Simulation summary

CuNa3O12Ta4 in Pm by r2SCAN meta-GGA -> smallest commensurate supercell area on Si(001) with at most 2% strain 30 Å², in-plane strain for the best simple epitaxial match to the silicon (001) substrate 0.2 %